Simulation summary

When Na2Si4O9 in P21/c is calculated with r2SCAN+rVV10, the calculated energy band gap is 5.5 eV.